DFT results

Sc$_{2}$RuFeO$_{6}$ in R3 by PET-OMat-S (machine-learned potential) → unit cell volume (hexagonal axes) 339.2 Å³, number of atoms in the cell 30
NpBr3 in P63/m by DFT (PBEsol) → unit cell volume 228.6 Å³, number of formula units Z 2, volume per atom 28.57 Å³
Ba$_{5}$Pt$_{2}$Sn in I4/mcm by hybrid DFT (HSE06) → volume of the conventional unit cell 1198 Å³, number of atoms in the cell 32
PbW$_{3}$O$_{9}$ in Cmcm by DFT (r2SCAN) → volume of the conventional unit cell (52 atoms) 724.4 Å³
Be$_{3}$CH$_{2}$ in P$\bar{6}$2m by DFT (r2SCAN) → unit-cell volume (6 atoms) 42.54 Å³
ReCoB in Pnma by DFT (r2SCAN) → conventional cell volume 117.4 Å³, number of atoms in the cell 12
Sc$_{6}$PtSb$_{2}$ in P$\bar{6}$2m by DFT (r2SCAN) → volume of the unit cell 203.1 Å³, number of formula units Z 1, volume per atom 22.57 Å³
Ba$_{3}$PbMn$_{4}$O$_{12}$ in P$\bar{3}$m1 by PET-OMat-S (machine-learned potential) (remark: not the ground state) → unit cell volume 264.1 Å³, number of atoms in the cell 20, volume per atom 13.21 Å³